Task: estimate the DFT (r2SCAN) result for AlRhZr₄ (I422, No. 97).
Answer: modulus of rigidity 30.0 GPa, tensile modulus 83.0 GPa, lateral contraction ratio ν 0.39, D_calc 6.78 g/cm^3, bulk modulus under hydrostatic loading 121 GPa and universal elastic anisotropy (A_U) 0.69